Computed values

## Cr2Cs4O5 in C2/c, #15
r2SCAN results
total magnetic moment per formula unit: 0.00 μB

## AuLiS2 in C2/m, #12
HSE06+D3 results
net magnetic moment: 0.00 μB per formula unit

## ReWS3Se in P3m1, #156
PBE results
net moment: 0.00 μB/formula unit

## CoLi3N2 in Immm, #71
r2SCAN results
total spin moment: 0.00 μB per formula unit

## TaIr8As23 in Pm
r2SCAN results
net moment per formula unit: 0.00 μB

## Li2Cu3Ag in R-3m
r2SCAN results
magnetic moment per formula unit: 0.00 μB

## Zn2Ni3Ca in P6/mmm, #191
r2SCAN results
net moment: 0.00 μB per formula unit

## PtNi in R-3m, #166
r2SCAN results
remark: the magnetic order is undecided
total spin moment per formula unit: 1.13 μB

## CoCr5 in Cmmm, #65
PBEsol results
remark: doubtful; another spin order may be lower
net magnetic moment per formula unit: 2.66 μB

## Zn3Pd4Ca2 in Cmce, #64
r2SCAN results
net magnetic moment per formula unit: 0.00 μB

## CuCo2Nb in P4/mmm, #123
r2SCAN results
magnetic moment: 0.00 μB/formula unit

## PaUTi in P-6m2
r2SCAN results
remark: the magnetic order is undecided
net moment: 0.49 μB/formula unit

## VMgLiF7 in C2, #5
r²SCAN+U results
remark: the magnetic order is undecided
net moment: 1.0 μB per formula unit

## sodium hexahydroxyplatinate in P-3, #147
r²SCAN+rVV10 results
net moment: 0.00 μB per formula unit

## Mn3Nb2Sc in P4/mmm, #123
LDA results
magnetic moment: 2.30 μB/formula unit

## Mn2Ru3Si in Immm
r2SCAN results
total magnetic moment per formula unit: 0.00 μB

## ScKSe2 in P6_3/mmc, #194
r2SCAN results
total spin moment: 0.00 μB/formula unit

## Pu2Tl3SbSe6 in C2/m, #12
r²SCAN+rVV10 results
net moment per formula unit: 0.00 μB

## RuIr4Te6Se4 in C2/m
r²SCAN+rVV10 results
magnetic moment: 0.00 μB per formula unit

## vanadium pentoxide in Cmm2, #35
r2SCAN results
total magnetic moment per formula unit: 0.00 μB

## CrCu4Te3Se in Cm, #8
PBEsol results
remark: another spin order may be lower
net magnetic moment per formula unit: 2.01 μB

## CoCu3Al5 in P2/m
r2SCAN results
remark: another spin order may be lower
magnetic moment: 1.52 μB/formula unit

## AlMn3Nb3Si2 in P-62m, #189
r2SCAN results
remark: the magnetic order is undecided
total spin moment: 8.66 μB per formula unit

## alpha-yttrium dicarbide
PBE results
magnetic moment per formula unit: 0.00 μB

## Hf5KSe8 in C2/m, #12
r2SCAN results
magnetic moment: 0.00 μB/formula unit

## Sn3BN5 in Pnma, #62
r2SCAN results
total spin moment: 0.00 μB/formula unit

## L10 CuAu in P4/mmm
r2SCAN results
magnetic moment per formula unit: 0.00 μB

## OsMnBaO6 in P312, #149
HSE06 results
remark: another spin order may be lower
net magnetic moment: 3.00 μB/formula unit

## rhombohedral barium bismuthate
r²SCAN+rVV10 results
total magnetic moment: 0.00 μB/formula unit

## PuLaKBr6 in P-31c, #163
r²SCAN+U results
net magnetic moment: 6.00 μB/formula unit

## Ga2FeMn in P4/mmm, #123
PBEsol results
remark: other calculations of this phase find no net moment
total spin moment: 4.16 μB/formula unit

## chromium(II) phosphate in C2, #5
r²SCAN+U+rVV10 results
net moment: 4.00 μB/formula unit